At the r2SCAN level, La3Sc2Ga3O12 (space group Ia-3d) shows a ΔE_hull of 0.0 meV/atom, a cohesive energy (E_coh) of 6.35 eV/atom and a mass per unit volume of 5.67 g cm⁻³.

At the r²SCAN+U level, Mg2FeTaO6 (space group R3) shows a ΔE_hull of 29 meV/atom, a mass per unit volume of 5.98 g cm⁻³ and a formation energy per atom including spin-orbit coupling of -2.788 eV/atom.